Computed values

Q: What does PET-OMAD-S (machine-learned potential) give for silver copper sulfide (AgCuS) [Pnma]?
A: The unit cell volume (Z = 4) is 202.1 Å³ and the volume per atom is 16.84 Å³.

Task: estimate the HSE06+D3 result for SrSb<sub>4</sub>O<sub>6</sub>Br<sub>2</sub> [I4/mmm].
Answer: unit cell volume (Z = 2) 466.2 Å³

Task: estimate the GGA-PBEsol result for ZnBi [Pbca].
Answer: unit cell volume (16 atoms) 420.4 Å³

Q: What does r2SCAN+rVV10 give for CrMnTaS<sub>6</sub> [Cm]?
A: The unit cell volume is 343.1 Å³ and the number of formula units Z is 2.

Q: What does r²SCAN give for Ta<sub>3</sub>C<sub>2</sub> [P-3m1]?
A: The unit cell volume is 191.1 Å³ and the number of formula units Z is 3.

Q: What does r2SCAN+rVV10 give for BiSbS [C2/m]?
A: The unit cell volume (36 atoms) is 1039 Å³ and the volume per atom is 28.85 Å³.

Q: What does DFT-LDA give for potassium arsenide (K<sub>3</sub>As) [P6<sub>3</sub>/mmc]?
A: The unit cell volume (Z = 2) is 269.7 Å³ and the volume per atom is 33.71 Å³.

Q: What does r²SCAN give for Cs<sub>2</sub>ICl<sub>5</sub> [P2<sub>1</sub>/m]?
A: The unit cell volume (16 atoms) is 583.0 Å³ and the volume per atom is 36.44 Å³.